- MgCd4S3Te2 [R3m], -3% uniaxial strain along [0001]: MACE-MPA-0+D3(BJ) (machine-learned potential) average volume per atom 28.4 Å³ per atom
- BaLa2Zn2 [Cmmm]: HSE12s calculated E_gap 0.00 eV